Computed values

When orthorhombic Pb3GeO8 (Immm, orthorhombic) is calculated with PBEsol, the volume of the conventional unit cell (Z = 2) is 310.8 Å³ and the volume per atom is 12.95 Å³.
When monoclinic HfTiVN3 (C2/m, monoclinic) is calculated with PET-OMat-S (machine-learned potential), the unit-cell volume (24 atoms) is 244.7 Å³.
We ran HISS on tetragonal MgInZr8Cu2 (I4/mmm, tetragonal) and found that its cell volume V is 509.9 Å³, its number of formula units Z is 2 and its volume per atom is 21.24 Å³.
We ran r²SCAN on cubic Ca3AsF3 (Pm-3m, cubic) and found that its conventional cell volume is 154.4 Å³, its number of atoms in the cell is 7 and its volume per atom is 22.06 Å³.
When rhombohedral MgIn2Se4 (R-3m, rhombohedral) is calculated with HSE06, the conventional cell volume (hexagonal axes, 21 atoms) is 604.6 Å³.
We ran revTPSS on trigonal HfTa3Nb2C6 (P3m1, trigonal) and found that its cell volume is 136.0 Å³, its number of atoms in the cell is 12 and its volume per atom is 11.33 Å³.
When monoclinic ZrMoS4 (Pm, monoclinic) is calculated with LDA, the cell volume is 109.3 Å³ and the number of atoms in the cell is 6.
When orthorhombic GeSiO4 (P2_12_12, orthorhombic) is calculated with PBE, the cell volume V is 105.0 Å³ and the number of formula units Z is 2.
We ran r2SCAN+U on CrP2O7 (P21/c) and found that its unit cell volume is 488.0 Å³, its number of formula units Z is 4 and its volume per atom is 12.20 Å³.
We ran HSE06+D3(BJ) on triclinic NbN2F4 (P-1, triclinic) and found that its cell volume (Z = 1) is 120.1 Å³.
We ran PET-OMAD-S (machine-learned potential) on orthorhombic NbTa2Mo3 (Amm2, orthorhombic) and found that its cell volume V (12 atoms) is 196.3 Å³.
We ran LDA on Al5P3As2 (I-4m2) and found that its cell volume (20 atoms) is 421.1 Å³.